Calculated properties

RuCuP (ruthenium copper phosphide) [Pmn2_1]
functional: r²SCAN
elastic stiffness constant C44: 53.6 GPa
elastic stiffness constant C55: 106 GPa
elastic stiffness constant C66: 41.9 GPa

antiperovskite Ca3SnO [Pm-3m], Sn vacancy, in the growth that favours it most
functional: r²SCAN with HSE06 band edges
remark: further charges may be stable
midgap formation energy: 1.49 eV

Ca2HoTaO6 (calcium holmium tantalum oxide) [P2_1/c]
functional: GW (G0W0@r²SCAN)
remark: 4f levels left out
calculated Eg (direct): 6.45 eV
renormalisation factor Z at the valence-band maximum: 0.77
spectral weight of the quasiparticle peak at the CBM: 0.82
calculated Eg^SOC: 6.32 eV
calculated lowest direct energy gap with spin–orbit effects: 6.34 eV

Hf2TaVGe2 (hafnium tantalum vanadium germanide) [Immm]
functional: r²SCAN
NN V–Ge separation: 2.65 Å
NN Ta–V separation: 2.67 Å
NN Hf–Ge separation: 2.75 Å

Fe2Ge3 (iron germanide) [R-3c]
functional: r²SCAN
real part ε1 of the complex permittivity for 633 nm light: 20
imaginary part of the relative permittivity at 633 nm: 25

BaGeF6 [R-3]
functional: r²SCAN
elastic stiffness constant C15: -2.0 GPa

Zr2WV3 [R-3m]
functional: GGA-PBEsol
bulk resistivity × MFP, basal plane: 9.449 10⁻¹⁶ Ω m²
bulk resistivity × MFP, c direction: 7.434 10⁻¹⁶ Ω m²
Poisson's ratio from the Hill-averaged bulk and shear moduli: 0.398
aggregate compressional wave velocity VP: 5.031 km/s
transverse acoustic velocity vT in polycrystalline form: 2.068 km/s
Debye temperature from elastic constants: 273.7 K

In4GaBi3 [C2/m]
functional: r²SCAN+rVV10
reflectivity (450 nm): 83 %
reflectivity (550 nm): 83 %
reflectivity (633 nm): 82 %
reflectivity (650 nm): 82 %